Computed values

Compound & Space group & Method & V_zz at the F nucleus [×10²¹ V/m²] & EFG asymmetry parameter η at the F site \\
\hline
V6O11F & C2 & r²SCAN+U & -8.01 & 0.27 \\